Calculated properties

[r2SCAN+rVV10] a-As₀.₃₆Se₀.₆₄ (remark: a learned potential made the glass): vibrational entropy at 300 K = 5.10 k_B per atom, zero-point energy = 25.9 meV/atom
[r2SCAN+rVV10] amorphous Hf44Al29Si17Zr10 oxynitride with 19% N (remark: a learned potential made the glass): vibrational entropy at 300 K = 2.06 k_B per atom, zero-point energy = 80.6 meV/atom
[r2SCAN meta-GGA] Fe₀.₆₆Ga₀.₀₈B₀.₂₆ metallic glass (remark: a learned potential made the glass): vibrational entropy at 300 K = 2.89 k_B per atom, zero-point energy = 52.3 meV/atom
[r2SCAN+rVV10] amorphous Si70B25Zr5 oxide (remark: a learned potential made the glass): vibrational entropy at 300 K = 1.71 k_B per atom, zero-point energy = 109 meV/atom
[r2SCAN+rVV10] a-Sn₀.₆₃Zn₀.₂₆In₀.₁₁Ox (remark: a learned potential made the glass): vibrational entropy at 300 K = 2.50 k_B per atom, zero-point energy = 65.7 meV/atom
[r2SCAN+rVV10] amorphous La62Hf38 oxynitride with 10% N (remark: a learned potential made the glass): vibrational entropy at 300 K = 2.96 k_B per atom, zero-point energy = 55.2 meV/atom
[r2SCAN+rVV10] amorphous Sn65In35 oxide (remark: a learned potential made the glass): vibrational entropy at 300 K = 2.47 k_B per atom, zero-point energy = 66.2 meV/atom
[r2SCAN meta-GGA] W₀.₆₇B₀.₃₃ metallic glass (remark: a learned potential made the glass): vibrational entropy at 300 K = 3.28 k_B per atom, zero-point energy = 51.9 meV/atom